Computed values

YC3N5 (Pbca, orthorhombic)
functional: r2SCAN+rVV10
cell volume (Z = 8): 703.4 Å³

In2Al3BN6 (P3m1)
functional: GGA-PBE
unit cell volume: 139.2 Å³
number of atoms in the cell: 12
volume per atom: 11.60 Å³

K2Tl2Te2Se (C2/m, monoclinic)
functional: r2SCAN+rVV10
volume of the conventional unit cell (14 atoms): 525.6 Å³

LaCeBr6 (Amm2)
functional: r2SCAN+rVV10
conventional cell volume (Z = 2): 487.0 Å³

K2ZrTe3 (P21/c, monoclinic)
functional: r2SCAN+rVV10
cell volume: 854.4 Å³
number of formula units Z: 4

Ni4Al3Pt (Im-3m, cubic)
functional: PET-OMat-S (machine-learned potential)
volume of the unit cell: 198.5 Å³
number of atoms in the cell: 16

In2PAs (P-4m2, tetragonal)
functional: PET-OMAD-S+D3(BJ) (machine-learned potential)
unit cell volume: 104.0 Å³
number of formula units Z: 1
volume per atom: 25.99 Å³

Pt31RhS32 (Immm, orthorhombic)
functional: r²SCAN
unit cell volume (Z = 2): 2388 Å³